First-principles data

With r2SCAN, we obtain for YScAl4N6 (Cm) (-1.5% biaxial strain in the (001) plane) a longest distance from Sc to its first shell of neighbours of 2.303 Å and a strain normal to the (001) plane of 3.261 %.